Q: What does r2SCAN meta-GGA give for Li2Pt3B (P4332, No. 212)?
A: The conventional cell volume is 313.0 Å³ and the number of formula units Z is 4.

Task: estimate the DFT (PBE) result for Bi2O2Se (I4/mmm).
Answer: unit cell volume (10 atoms) 191.3 Å³ and volume per atom 19.13 Å³